First-principles data

RuCaSrO₄ in I4mm, tetragonal by DFT (r2SCAN) -> quadrupole coupling size (Ca) 2.59 MHz, highest NQR line (Ca) 0.554 MHz, field gradient Vzz (Ru) -1.99 ×10²¹ V/m², field gradient's asymmetry (Ru) 0.00, quadrupole coupling size (Ru) 22.1 MHz, highest NQR line (Ru) 6.63 MHz
Mg2VCl6 in C2/m by r2SCAN+U+rVV10 -> quadrupole coupling size (V) 0.293 MHz, highest NQR line (V) 0.063 MHz
Rh₃Zr₂Sc in P4/mmm, tetragonal by DFT (r2SCAN) -> quadrupole coupling size (Zr) 4.06 MHz, highest NQR line (Zr) 1.22 MHz
K₅OIBr₂ in Immm, orthorhombic by r2SCAN+rVV10 -> quadrupole coupling size (I) 57.5 MHz, highest NQR line (I) 16.0 MHz, field gradient Vzz (Br) 0.85 ×10²¹ V/m², field gradient's asymmetry (Br) 0.96, quadrupole coupling size (Br) 6.33 MHz, highest NQR line (Br) 3.62 MHz
Fr2NaCoH6 in P-3m1 by DFT (r2SCAN) -> quadrupole coupling size (H) 0.065 MHz, highest NQR line (H) 0.051 MHz
ordered Rb₀.₅Na₀.₅Tl₂ in P6/mmm, hexagonal by DFT (r2SCAN) -> quadrupole coupling size (Na) 0.558 MHz, highest NQR line (Na) 0.279 MHz, field gradient Vzz (Tl) 17.2 ×10²¹ V/m², field gradient's asymmetry (Tl) 0.00
InPtLa in P-62m, hexagonal by DFT (r2SCAN) -> quadrupole coupling size (In) 26.9 MHz, highest NQR line (In) 4.45 MHz
Al₁₀Ru₂Gd in Cmcm, orthorhombic by DFT (r2SCAN) -> quadrupole coupling size (Ru) 22.8 MHz, highest NQR line (Ru) 6.72 MHz